## Ga7As4Sb3 (R3m, rhombohedral)
HISS results
volume of the unit cell (hexagonal axes, Z = 3): 1046 Å³
volume per atom: 24.90 Å³

## InAu5P (P4/mmm, tetragonal)
r2SCAN results
volume of the unit cell (Z = 1): 129.2 Å³
volume per atom: 18.46 Å³